{"formula": "tellurium dioxide", "sg": "Ima2", "xc": "HSE06", "cell volume V [Å³]": 416.4, "number of atoms in the cell": 24}
{"formula": "HfSSe", "sg": "P3m1", "xc": "LDA", "cell volume V (Z = 1) [Å³]": 65.98, "volume per atom [Å³]": 22.00}